DFT-PBE run on F6FeLiTl2 (space group P-3m1) (remark: another spin order may be lower) finished: magnetic moment per formula unit = 5.0 μB